{"compound": "AlInSeS2", "space_group": "Cmc21, no. 36", "method": "r²SCAN+rVV10", "total spin moment [μB/formula unit]": 0.00}
{"compound": "Ba2YNbO6", "space_group": "Fm-3m", "method": "r²SCAN", "total spin moment [μB/formula unit]": 0.00}
{"compound": "Li2GeO3", "space_group": "Cmc21, no. 36", "method": "HSE", "total spin moment [μB/formula unit]": 0.00}
{"compound": "SnAlSc6B2", "space_group": "Fm-3m, no. 225", "method": "GGA-PBE", "total spin moment [μB/formula unit]": 0.00}
{"compound": "GaCoMn", "space_group": "I4mm, no. 107", "method": "HSE", "total spin moment [μB/formula unit]": 5.44}
{"compound": "Sb3AsTe3", "space_group": "R-3m, no. 166", "method": "r²SCAN+rVV10", "total spin moment [μB/formula unit]": 0.00}
{"compound": "CdCa2N2", "space_group": "I4/mmm, no. 139", "method": "r²SCAN", "total spin moment [μB/formula unit]": 0.00}
{"compound": "Pt2CoZr", "space_group": "I4/mmm, no. 139", "method": "r²SCAN", "total spin moment [μB/formula unit]": 1.73}
{"compound": "Al4CuNiNa2Si2", "space_group": "I4/mmm, no. 139", "method": "r²SCAN", "total spin moment [μB/formula unit]": 0.00}
{"compound": "L21 AlTaNi2", "method": "r²SCAN", "total spin moment [μB/formula unit]": 0.00}
{"compound": "Pd2Cu5Ga", "space_group": "P4/mmm", "method": "r²SCAN", "total spin moment [μB/formula unit]": 0.00}
{"compound": "BaSiN2", "space_group": "Cmce, no. 64", "method": "GGA-PBE", "total spin moment [μB/formula unit]": 0.00}